DFT results

CuCrS2 [P3m1]
functional: r2SCAN shifted to the HSE06 gap
theoretical offset of the absorption onset above the band gap: 0.48 eV
direct-transition absorption onset at α = 10 × 10⁴ cm⁻¹: 2.06 eV
absorption coefficient at 589 nm from direct transitions: 16 per μm
η_max of an ideal 0.5 μm thick solar cell (direct transitions only): 17.0 %

tetragonal silver mercury gallium telluride AgHg2GaTe4 [I-42m, no. 121]
functional: r2SCAN+rVV10 shifted to the HSE06 gap
theoretical offset of the absorption onset above the band gap: 0.06 eV
direct-transition absorption onset at α = 10 × 10⁴ cm⁻¹: 1.90 eV
absorption coefficient at 589 nm from direct transitions: 17 per μm
η_max of an ideal 0.5 μm thick solar cell (direct transitions only): 18.7 %

triclinic PtTeCl2 [P-1, no. 2]
functional: r2SCAN+rVV10 shifted to the HSE06 gap
theoretical offset of the absorption onset above the band gap: 0.15 eV
direct-transition absorption onset at α = 10 × 10⁴ cm⁻¹: 2.39 eV
absorption coefficient at 589 nm from direct transitions: 1.5 per μm
η_max of an ideal 0.5 μm thick solar cell (direct transitions only): 20.8 %

CrPSe2S2 [C2/m]
functional: r2SCAN+rVV10 shifted to the HSE06 gap
theoretical offset of the absorption onset above the band gap: 0.51 eV
direct-transition absorption onset at α = 10 × 10⁴ cm⁻¹: 2.40 eV
absorption coefficient at 589 nm from direct transitions: 5.9 per μm
η_max of an ideal 0.5 μm thick solar cell (direct transitions only): 19.2 %

orthorhombic rubidium copper uranium selenide RbCuUSe3 [Cmcm, no. 63]
functional: r2SCAN+rVV10 shifted to the HSE06 gap
theoretical offset of the absorption onset above the band gap: 0.25 eV
direct-transition absorption onset at α = 10 × 10⁴ cm⁻¹: 2.44 eV
absorption coefficient at 589 nm from direct transitions: 0.00 per μm
η_max of an ideal 0.5 μm thick solar cell (direct transitions only): 14.1 %

trigonal lithium thallium technetium bromide LiTlTcBr6 [P-31c, no. 163]
functional: r2SCAN+rVV10 shifted to the HSE06 gap
theoretical offset of the absorption onset above the band gap: 0.21 eV
direct-transition absorption onset at α = 10 × 10⁴ cm⁻¹: 2.35 eV
absorption coefficient at 589 nm from direct transitions: 0.13 per μm
η_max of an ideal 0.5 μm thick solar cell (direct transitions only): 17.1 %

triclinic NbOTe4Cl4 [P-1, no. 2]
functional: r2SCAN+rVV10 shifted to the HSE06 gap
theoretical offset of the absorption onset above the band gap: 0.05 eV
direct-transition absorption onset at α = 10 × 10⁴ cm⁻¹: 1.85 eV
absorption coefficient at 589 nm from direct transitions: 16 per μm
η_max of an ideal 0.5 μm thick solar cell (direct transitions only): 31.4 %

monoclinic thallium bismuth plutonium sulfide Tl3Bi2PuS6 [C2/m, no. 12]
functional: r2SCAN+rVV10 shifted to the HSE06 gap
theoretical offset of the absorption onset above the band gap: 0.62 eV
direct-transition absorption onset at α = 10 × 10⁴ cm⁻¹: 2.95 eV
absorption coefficient at 589 nm from direct transitions: 0.34 per μm
η_max of an ideal 0.5 μm thick solar cell (direct transitions only): 12.4 %

orthorhombic Cs2CdI3Br [Immm, no. 71]
functional: r2SCAN shifted to the HSE06 gap + SOC
theoretical offset of the absorption onset above the band gap: 0.23 eV
direct-transition absorption onset at α = 10 × 10⁴ cm⁻¹: 3.83 eV
absorption coefficient at 589 nm from direct transitions: 0.00 per μm
η_max of an ideal 0.5 μm thick solar cell (direct transitions only): 7.6 %

tetragonal strontium rhodium hydride Sr2RhH5 [I4mm, no. 107]
functional: r2SCAN shifted to the HSE06 gap
theoretical offset of the absorption onset above the band gap: 0.17 eV
direct-transition absorption onset at α = 10 × 10⁴ cm⁻¹: 1.42 eV
absorption coefficient at 589 nm from direct transitions: 13 per μm
η_max of an ideal 0.5 μm thick solar cell (direct transitions only): 27.2 %

triclinic Np2O5Cl4 [P-1, no. 2]
functional: r2SCAN shifted to the HSE06 gap + SOC
theoretical offset of the absorption onset above the band gap: 0.09 eV
direct-transition absorption onset at α = 10 × 10⁴ cm⁻¹: 2.17 eV
η_max of an ideal 0.5 μm thick solar cell (direct transitions only): 22.4 %

rhombohedral cobalt ruthenium fluoride CoRuF6 [R-3, no. 148]
functional: r2SCAN+U shifted to the HSE06 gap
theoretical offset of the absorption onset above the band gap: 0.03 eV
direct-transition absorption onset at α = 10 × 10⁴ cm⁻¹: 3.49 eV
absorption coefficient at 589 nm from direct transitions: 0.00 per μm
η_max of an ideal 0.5 μm thick solar cell (direct transitions only): 6.4 %

CaNi2O3(O2) [Pmmn]
functional: r2SCAN+U shifted to the HSE06 gap
theoretical offset of the absorption onset above the band gap: 0.06 eV
direct-transition absorption onset at α = 10 × 10⁴ cm⁻¹: 1.99 eV
η_max of an ideal 0.5 μm thick solar cell (direct transitions only): 24.3 %

triclinic TlPuGeS4 [P-1, no. 2]
functional: r2SCAN+rVV10 shifted to the HSE06 gap
theoretical offset of the absorption onset above the band gap: 0.03 eV
direct-transition absorption onset at α = 10 × 10⁴ cm⁻¹: 4.23 eV
absorption coefficient at 589 nm from direct transitions: 0.00 per μm
η_max of an ideal 0.5 μm thick solar cell (direct transitions only): 11.0 %

orthorhombic CuAlTeSe [I2_12_12_1, no. 24]
functional: r2SCAN shifted to the HSE06 gap
theoretical offset of the absorption onset above the band gap: 0.08 eV
direct-transition absorption onset at α = 10 × 10⁴ cm⁻¹: 3.07 eV
absorption coefficient at 589 nm from direct transitions: 2.2 per μm
η_max of an ideal 0.5 μm thick solar cell (direct transitions only): 22.7 %

rhombohedral potassium vanadium selenide KVSe2 [R-3m, no. 166]
functional: r2SCAN shifted to the HSE06 gap
theoretical offset of the absorption onset above the band gap: 0.16 eV
direct-transition absorption onset at α = 10 × 10⁴ cm⁻¹: 1.79 eV
absorption coefficient at 589 nm from direct transitions: 19 per μm
η_max of an ideal 0.5 μm thick solar cell (direct transitions only): 24.6 %